formula; space group; method; remark; result
Ag; C2/m, No. 12; DFT-PBEsol; -; "cell volume (98 atoms) 1800 Å³; volume per atom 18.37 Å³"
Mo₂V₃Nb₂; R3̄m, No. 166; SevenNet-0 (machine-learned potential); -; cell volume (hexagonal axes, 21 atoms) 328.1 Å³
In₂MgCu₂S₅; C222₁, No. 20; r²SCAN+rVV10; -; cell volume (Z = 4) 849.2 Å³
SnZrNi₂; Fm3̄m, No. 225; vdW-DF2; -; "cell volume 271.0 Å³; number of atoms in the cell 16; volume per atom 16.94 Å³"
PdTl2BrCl5; I4mm; DFT-HSE06; -; "cell volume 508.7 Å³; number of atoms in the cell 18; volume per atom 28.26 Å³"
ordered Ba₀.₅Sr₀.₅TiO₃; Imm2, No. 44; rigid-ion Morse (force field); doubtful; cell volume (20 atoms) 249.3 Å³
Cu₃Ni₂Mg; P6/mmm, No. 191; r²SCAN+rVV10; -; "cell volume (Z = 1) 77.15 Å³; volume per atom 12.86 Å³"
PtFe; Pm-3m; r²SCAN+rVV10; not the ground state; cell volume (2 atoms) 28.14 Å³
InMn; P6/mmm, No. 191; PET-OMat-S (machine-learned potential); -; cell volume (Z = 3) 122.3 Å³
CoRu₃NbTa₃; Amm2, No. 38; PET-OMat-S (machine-learned potential); -; "cell volume 250.7 Å³; number of formula units Z 2"
ordered Na₀.₅K₂.₅P; P3m1, No. 156; DFT-HSE06; -; cell volume (8 atoms) 269.4 Å³
Gd₂CICl; P3m1, No. 156; r²SCAN+rVV10; -; cell volume (5 atoms) 125.4 Å³
Sn₂TiWS₈; C2/m, No. 12; DFT-r2SCAN; -; cell volume (Z = 2) 539.2 Å³
ordered PtIn₀.₇₅Al₀.₂₅; I4/mmm, No. 139; DFT-PBEsol; -; cell volume (16 atoms) 267.6 Å³
Sn3GeSi2N8; Pm; PET-MAD-S 1.6 (machine-learned potential); -; "cell volume 189.0 Å³; number of formula units Z 1"
pseudobrookite-type Ti₂MgO₅; -; r²SCAN+U; -; cell volume (Z = 4) 364.5 Å³
Ba₆Al₄B₁₄O₃₃; P1̄, No. 2; DFT-HSE06; -; "cell volume 1440 Å³; number of atoms in the cell 114"
C₂H₈Li₂N₁₀O₃; P1̄, No. 2; r²SCAN+rVV10; -; "cell volume 450.0 Å³; number of formula units Z 2; volume per atom 9.000 Å³"
cubic GeTe; Fm3̄m, No. 225; SevenNet-0 (machine-learned potential); -; cell volume (8 atoms) 216.9 Å³
Al₃BP₄; P4̄3m, No. 215; DFT-PBEsol; -; "cell volume 144.5 Å³; number of formula units Z 1"
MnVO4; Pc; r²SCAN+U; -; cell volume (12 atoms) 121.1 Å³
M'-TaYO₄; P2/c, No. 13; SevenNet-0 (machine-learned potential); -; "cell volume 152.6 Å³; number of atoms in the cell 12"
CoTa₅; P4/mmm, No. 123; DFT-r2SCAN; -; "cell volume 100.4 Å³; number of atoms in the cell 6"
CrNb₁₀; C2/m, No. 12; DFT-HSE06; -; "cell volume 380.0 Å³; number of formula units Z 2"
Y₂Mg₆Ca; P6/mmm, No. 191; DFT-PBEsol; -; "cell volume 235.7 Å³; number of atoms in the cell 9; volume per atom 26.19 Å³"
Ag₅PO₄Te; P4/nmm, No. 129; r²SCAN+D4; -; "cell volume (22 atoms) 354.2 Å³; volume per atom 16.10 Å³"
PtIrPr; Imma, No. 74; DFT-r2SCAN; -; cell volume (Z = 4) 226.6 Å³
PdCo; R3̄m, No. 166; AM05; -; "cell volume (hexagonal axes) 76.04 Å³; number of formula units Z 3; volume per atom 12.67 Å³"
orthorhombic NiGe; Pnma; DFT-PBEsol; -; "cell volume 105.5 Å³; number of formula units Z 4"
ZrSSe; Pnma, No. 62; DFT-PBEsol; -; "cell volume 251.2 Å³; number of formula units Z 4"
L12 FePt₃; Pm3̄m, No. 221; DFT-PBEsol; not the ground state; cell volume (4 atoms) 57.35 Å³
Ti2Si3C5; P3m1; r²SCAN-L; -; "cell volume 114.2 Å³; number of atoms in the cell 10"